Crystal & Symmetry & Theory & Remark & Result \\
\hline
Fe5Sn7 & I4mm & r2SCAN & - & cell volume 468.0 Å³; number of formula units Z 2 \\
PdAuSn & F-43m & PBEsol & - & conventional cell volume 246.2 Å³; number of formula units Z 4; volume per atom 20.52 Å³ \\
Sn$_5$C$_3$Ge$_2$ & P3m1 & r2SCAN & - & conventional cell volume 207.0 Å³; number of formula units Z 1; volume per atom 20.70 Å³ \\
BeZnTe$_2$ & Cm & PET-OMat-S (machine-learned potential) & - & unit cell volume 415.3 Å³; number of formula units Z 4 \\
Ga$_5$P$_4$Sb & Imm2 & PET-OMAD-S (machine-learned potential) & - & volume of the unit cell (20 atoms) 430.0 Å³ \\
FeSe & P4/nmm & rev-vdW-DF2 & doubtful & unit cell volume (Z = 2) 72.61 Å³ \\
WCrO4 & Immm & PBEsol & doubtful: the cell's symmetry or starting geometry may have kept it from a lower structure & volume of the conventional unit cell 123.5 Å³; number of formula units Z 2 \\
InAl$_3$P$_3$N & P3m1 & PBEsol & - & unit cell volume 151.1 Å³; number of formula units Z 1 \\
Sr$_2$(OH)$_2$ICl & P3m1 & r2SCAN & - & conventional cell volume (8 atoms) 165.1 Å³ \\
AuZnIn & F-43m & HSE06 & - & unit cell volume 254.2 Å³; number of atoms in the cell 12 \\
Cs$_3$NaHg$_2$Cl$_8$ & P-3m1 & r²SCAN+rVV10 & - & cell volume 457.1 Å³; number of formula units Z 1 \\
CuY3S3TeSe & P-6 & PBEsol & - & unit cell volume (9 atoms) 310.0 Å³ \\
Zr$_2$NiP$_2$ & P6$_3$/mmc & r2SCAN & - & cell volume V 160.5 Å³; number of formula units Z 2; volume per atom 16.05 Å³ \\
Mn$_3$Fe$_5$ & Im-3m & PBEsol & - & unit-cell volume 171.3 Å³; number of atoms in the cell 16; volume per atom 10.71 Å³ \\
Na$_2$BaAs$_2$ & I4/mmm & HSE06 & - & volume of the conventional unit cell 270.7 Å³; number of formula units Z 2 \\
IrPtSi & F-43m & PBEsol & - & unit cell volume 177.7 Å³; number of formula units Z 4; volume per atom 14.81 Å³ \\
Ca4BiS2Br & I4/mmm & rVV10 & - & cell volume V (Z = 2) 441.6 Å³; volume per atom 27.60 Å³ \\
HfTiSe2Te2 & P3m1 & rVV10 & - & unit cell volume 161.8 Å³; number of formula units Z 1; volume per atom 26.97 Å³ \\
Cd$_2$Sn$_2$NAs$_3$ & C2 & LDA & - & conventional cell volume (Z = 2) 374.6 Å³ \\
LiRh$_2$Sn & Fm-3m & GAM & - & unit cell volume (16 atoms) 241.0 Å³; volume per atom 15.06 Å³ \\
hcp Li & P63/mmc & BLYP & - & unit cell volume 39.84 Å³; number of atoms in the cell 2 \\
Mg$_6$SO$_3$Se$_2$ & P1 & SevenNet-0 (machine-learned potential) & - & cell volume (12 atoms) 217.0 Å³ \\
WPBr & P-6m2 & PBE+D3(BJ) & - & cell volume (6 atoms) 106.5 Å³ \\
Ta$_2$NbRuN$_4$ & Pmm2 & r²SCAN+SOC & - & unit-cell volume 85.54 Å³; number of atoms in the cell 8; volume per atom 10.69 Å³ \\